First-principles data

Compound, Space group, Method, Total spin moment per formula unit [μB]
P₈Se₁₂, "P1̄, triclinic", r2SCAN+D4, 0.00
L12 Pt₃Mg, -, r2SCAN+rVV10, 0.00
Sr4Ga2Al3Ge18, P23, r2SCAN, 0.00
CaHfN₂ (calcium hafnium nitride), "P4/nmm, tetragonal", r2SCAN, 0.00
ZrTaCo₄ intermetallic, "F4̄3m, cubic", PBEsol, 1.20
YTh₂ intermetallic, "P6̄m2, hexagonal", r2SCAN, 0.00
Sr₃LuIrO₆ (strontium lutetium iridium oxide), "R3̄c, rhombohedral", r2SCAN, 0.00
Zr2N2Te, Immm, r2SCAN, 0.00